Calculated properties

* OsGe2 (C2/m, monoclinic): optB88-vdW cell volume 194.2 Å³, number of atoms in the cell 12
* Pd5GaP (P4/mmm): optB88-vdW cell volume (Z = 1) 106.1 Å³
* Y2LuHf3Ir6 (Immm, orthorhombic): HSE06 hybrid DFT cell volume (Z = 2) 438.8 Å³
* BaLi (Pm-3m): revPBE+D3(BJ) cell volume (2 atoms) 81.12 Å³
* LiAgS (Cmme, orthorhombic): r2SCAN meta-GGA cell volume (24 atoms) 434.6 Å³
* FeRh2Ga3 (P4/mmm, tetragonal): DFT-LDA cell volume 75.21 Å³, number of atoms in the cell 6
* CoCrO3(PO4) (P21, monoclinic): r²SCAN+U cell volume (Z = 2) 275.8 Å³, volume per atom 13.79 Å³
* HfTiH3 (C2/m, monoclinic): r2SCAN meta-GGA cell volume (20 atoms) 185.2 Å³
* CsInTe2 (Ama2): HSE06 hybrid DFT cell volume (16 atoms) 838.8 Å³
* W2MoReS8 (P3m1, trigonal): GFN1-xTB (tight binding) (remark: doubtful: it relaxed to a cell whose proportions differ from the given one's by over 8%) cell volume (12 atoms) 207.3 Å³
* HgZnTe2 (P3m1): PET-OMat-S (machine-learned potential) cell volume 132.5 Å³, number of formula units Z 1
* wurtzite ZnO: DFT-LDA cell volume 45.75 Å³, number of formula units Z 2, volume per atom 11.44 Å³
* BaRh12B6 (R-3m, rhombohedral): r2SCAN meta-GGA cell volume (hexagonal axes, 57 atoms) 730.7 Å³
* Cs2LiAlI6 (P4/mmm, tetragonal): MACE-MPA-0 (machine-learned potential) cell volume 419.3 Å³, number of atoms in the cell 10
* HfPdCuSi2 (I-4m2): r2SCAN meta-GGA cell volume 147.9 Å³, number of atoms in the cell 10
* TlScO2 (R-3m): r2SCAN meta-GGA cell volume (hexagonal axes) 175.1 Å³, number of atoms in the cell 12
* Ti3O (R32, rhombohedral): DFT (PBEsol) cell volume (hexagonal axes) 636.0 Å³, number of formula units Z 12, volume per atom 13.25 Å³
* Sc3Ru2Si3 (Cmcm): r2SCAN meta-GGA cell volume 537.9 Å³, number of atoms in the cell 32, volume per atom 16.81 Å³
* Mo3W2Al (P4/mmm, tetragonal): PET-OMat-S (machine-learned potential) cell volume 94.46 Å³, number of formula units Z 1
* Pd2AgCu3 (P4/mmm, tetragonal): BEEF-vdW cell volume (Z = 1) 87.08 Å³, volume per atom 14.51 Å³
* Li5Cu2O4(O2)2 (Amm2, orthorhombic): DFT (PBE) cell volume (30 atoms) 292.2 Å³
* NiHI (P63/mmc): DFT (PBE) cell volume (6 atoms) 109.1 Å³
* Sb20S3F54 (P1, triclinic): r²SCAN+rVV10 cell volume 1262 Å³, number of atoms in the cell 77, volume per atom 16.39 Å³
* Li2PbSn (P4/mmm, tetragonal): SCAN cell volume 83.44 Å³, number of atoms in the cell 4
* Ca3RuO5 (Pmma): r2SCAN meta-GGA cell volume 228.4 Å³, number of atoms in the cell 18
* Ba2IrNiO6 (Fm-3m, cubic): r²SCAN+rVV10 cell volume (40 atoms) 512.5 Å³
* InGaSe2 (P-3m1, trigonal): PBE+D3(BJ) cell volume 214.8 Å³, number of formula units Z 2
* KSrIrH6 (F-43m, cubic): AM05+SOC cell volume 462.0 Å³, number of formula units Z 4, volume per atom 12.83 Å³
* La10OSe14 (I41/acd, tetragonal): BLYP cell volume (200 atoms) 5782 Å³, volume per atom 28.91 Å³
* Sc2Ga3 (Immm): r2SCAN meta-GGA cell volume (10 atoms) 187.4 Å³
* 2H-SnS2 (P-3m1): MACE-MPA-0+D3(BJ) (machine-learned potential) cell volume (Z = 1) 66.59 Å³
* BiNb6O10(AsO4)5 (P-4, tetragonal): r²SCAN+rVV10 cell volume 522.1 Å³, number of atoms in the cell 42, volume per atom 12.43 Å³